Formula, Space group, System, Method, Remark, Result
Mg2Al2Se3Te2, "P-3m1, trigonal", -, r2SCAN+D4, -, hole mass (harmonic mean over directions) 0.711 m_e
NaInCl4, I-4, -, r2SCAN, doubtful, hole mass (harmonic mean over directions) 2.579 m_e
Sr2AlAsO6, "Fm-3m, cubic", -, LDA+U, doubtful, hole mass (harmonic mean over directions) 0.917 m_e
BeMg3Se4, I-42m, -, r2SCAN, -, hole mass (harmonic mean over directions) 0.524 m_e
Cu2SiSeTe2, Cmc21, -, WC, -, hole mass (harmonic mean over directions) 0.502 m_e
ordered Cs0.5K0.5CuCdS2, "Cmm2, orthorhombic", -, r2SCAN, doubtful, hole mass (harmonic mean over directions) 1.401 m_e
Bi2S2Se, R3m, -, rev-vdW-DF2, -, hole mass (harmonic mean over directions) 0.332 m_e; shear modulus (Hill average) 22.34 GPa; Young's modulus (Hill average) 55.47 GPa; elastic constant C11 89.30 GPa; elastic constant C12 25.22 GPa
BeZn3S4, "P-43m, cubic", -, PBEsol, -, hole mass (harmonic mean over directions) 0.453 m_e; shear modulus (Hill average) 40.47 GPa; Young's modulus (Hill average) 104.5 GPa; elastic constant C11 118.1 GPa; elastic constant C12 65.88 GPa
C5FeS5, "C2/c, monoclinic", -, EV93, -, hole mass (harmonic mean over directions) 2.349 m_e
C11H15CuCl2N2O2, "P1, triclinic", -, mTASK, doubtful, hole mass (harmonic mean over directions) 3.958 m_e
Mg2SeTe, R-3m, -, LAK, -, hole mass (harmonic mean over directions) 0.366 m_e
ScAuS2, "R-3m, rhombohedral", -, r2SCAN, -, hole mass (harmonic mean over directions) 0.535 m_e
MgAgAsO4, "Cmcm, orthorhombic", -, N12, doubtful, hole mass (harmonic mean over directions) 2.464 m_e
1T-platinum disulphide, -, +2.25% shear strain between [11-20] and [0001], rVV10, -, hole mass (harmonic mean over directions) 0.712 m_e; energy relative to the unstrained cell 0.835 meV/atom; shear stress 0.622 GPa
La6MoO12, "R-3, rhombohedral", -, MS1, -, hole mass (harmonic mean over directions) 2.886 m_e
NaCdPS4, "I-4, tetragonal", -, r2SCAN, -, hole mass (harmonic mean over directions) 1.694 m_e